DFT results

We ran DFT-r2SCAN on Na14Zn2S9 (space group P-3, No. 147) and found that its unit cell volume (Z = 1) is 576.2 Å³. When Rh5Ni3 (space group I-4m2, No. 119) is calculated with MACE-MPA-0 (machine-learned potential), the unit cell volume is 210.8 Å³, the number of formula units Z is 2 and the volume per atom is 13.17 Å³.